{"compound": "hexagonal Mn₅Ge₃(0001) grown on trigonal SrZn₂P₂(0001)", "method": "r²SCAN+rVV10", "remark": "this method failed a lab check: work of separation", "interface separation energy [J/m^2]": 1.94}
{"compound": "P63mc CdS(0001)A on R-3m Bi2Se3(0001)", "method": "r²SCAN+rVV10", "interface separation energy [J/m^2]": 0.37, "minimum atom–atom distance between film and substrate [Å]": 2.99, "interface dipole potential step ΔV [eV]": 0.40}
{"compound": "cubic Ag₂O(100) grown on tetragonal PrOI(001)", "method": "r²SCAN+rVV10", "interface separation energy [J/m^2]": 0.528, "minimum atom–atom distance between film and substrate [Å]": 2.79, "interface dipole potential step ΔV [eV]": 0.806}
{"compound": "CuAu(101) in contact with TiN(001)", "method": "r²SCAN+rVV10", "work of interfacial separation per unit area [J/m^2]": 1.72, "adhesion energy W_ad (capped at twice the metal's surface energy) [J/m^2]": 1.72, "equilibrium contact angle [degrees]": 77, "separation between the metal and substrate slabs [Å]": 2.62}
{"compound": "rhombohedral KSmS₂(0001) grown on tetragonal Ag₂BaGeS₄(100)", "method": "r²SCAN+rVV10", "interface separation energy [J/m^2]": 0.23, "minimum atom–atom distance between film and substrate [Å]": 3.29, "interface dipole potential step ΔV [eV]": -1.95}
{"compound": "Fd-3m ScNi2(100) on I41/amd Mo2N(001)", "method": "r²SCAN+rVV10", "interface separation energy [J/m^2]": 3.36, "minimum atom–atom distance between film and substrate [Å]": 2.03, "work function of ScNi₂ minus that of Mo₂N [eV]": 0.61}
{"compound": "I-42d MgGeP2(001) on F-43m GaAs(110), fit 2", "method": "r²SCAN+rVV10", "interface separation energy [J/m^2]": 1.24, "minimum atom–atom distance between film and substrate [Å]": 2.36, "interface dipole potential step ΔV [eV]": -0.0268}
{"compound": "hexagonal CdS(112̄0) grown on monoclinic NdNbO₄(110)", "method": "r²SCAN+rVV10", "interface separation energy [J/m^2]": 0.737, "minimum atom–atom distance between film and substrate [Å]": 2.19, "interface dipole potential step ΔV [eV]": 1.10}